Calculated properties

| formula | space group | method | volume of the conventional unit cell (Z = 2) [Å³] | volume per atom [Å³] |
|---|---|---|---|---|
| Ba6SrCuSn8O24 | Cm | r2SCANh | 1108 | 13.85 |